{"formula": "BaSr₂RuO₅", "sg": "Immm", "xc": "r2SCAN", "quadrupole coupling size (Sr) [MHz]": 46.6, "highest NQR line (Sr) [MHz]": 7.67, "field gradient Vzz (Ru) [×10²¹ V/m²]": -9.89, "field gradient's asymmetry (Ru)": 0.39, "quadrupole coupling size (Ru) [MHz]": 110, "highest NQR line (Ru) [MHz]": 32.1}
{"formula": "Sb2SSe2", "case": "sheet, two layers, parallel, Se over Se", "xc": "r2SCAN+D4", "binding energy of the two layers [J/m²]": 0.151}
{"formula": "C8H6N2O2", "sg": "P-1", "xc": "r2SCAN+rVV10", "electrons per atom (filled shells, C 2p)": 2.5, "band centre from the valence band top (filled shells, C 2p) [eV]": -5.32, "electrons per atom (filled shells, H 1s)": 0.6, "band centre from the valence band top (filled shells, H 1s) [eV]": -6.90, "electrons per atom (filled shells, O 2p)": 4.4, "band centre from the valence band top (filled shells, O 2p) [eV]": -4.31}
{"formula": "Y₅In₂Ge", "sg": "I4/mcm", "xc": "r2SCAN", "electrons outside the atoms per formula unit": 0.25}
{"formula": "CuFe2InSe4", "sg": "I-42m", "case": "(110) surface, ending in Se over 2 Fe, from the bulk band edges", "xc": "r2SCAN", "surface ionization energy [eV]": 5.05}
{"formula": "SrGa₃(BO₃)₄", "sg": "R32", "xc": "HSE06", "calculated band gap [eV]": 0.16}
{"formula": "Ca19In8N7", "sg": "Fm-3m", "case": "Ca and In on each other's sites, charge: 0", "xc": "r2SCAN", "energy to exchange two nearby atoms [eV]": 2.92}
{"formula": "FeCuO₃", "sg": "R3̄", "xc": "PBEsol", "volume [Å³/atom]": 9.2}
{"formula": "B₅N₄Sb", "sg": "I4̄", "xc": "GFN1-xTB (tight binding)", "elastic constant C13 [GPa]": 155.7, "elastic constant C33 [GPa]": 460.6, "elastic constant C44 [GPa]": 219.2, "Poisson's ratio (Hill average)": 0.221, "Vickers hardness (empirical estimate) [GPa]": 24.85, "longitudinal speed of sound in a polycrystal [km/s]": 9.694}
{"formula": "8H-Ba₂CrTaO₆", "case": "at T = 600 K", "xc": "r2SCAN+U", "lattice thermal conductivity [W/(m K)]": 3.1, "isotopically pure lattice thermal conductivity [W/(m K)]": 3.1, "lattice thermal conductivity in 100 nm grains [W/(m K)]": 2.5, "lattice thermal diffusivity [mm²/s]": 1.1, "isochoric heat capacity [MJ/(m³ K)]": 2.88, "heat capacity weighted anharmonic linewidth percent of frequency": 3.0}
{"formula": "La₂CoAgZn", "sg": "P4/mmm", "xc": "r2SCAN", "remark": "metallic, and in good metals electrons carry most of the heat", "bulk over shear modulus": 2.43, "longitudinal sound speed [km/s]": 3.60, "transverse sound speed [km/s]": 1.86, "mean sound speed [km/s]": 2.08, "Debye temperature [K]": 212, "minimum lattice thermal conductivity [W/(m K)]": 0.48}
{"formula": "MgNi₄Al₃", "sg": "R3̄m", "xc": "r2SCAN", "electrons per atom (filled shells, Ni 3d)": 9.0, "band centre from the Fermi level (filled shells, Ni 3d) [eV]": -2.19, "electrons per atom (filled shells, Al 3p)": 2.6, "band centre from the Fermi level (filled shells, Al 3p) [eV]": -4.14}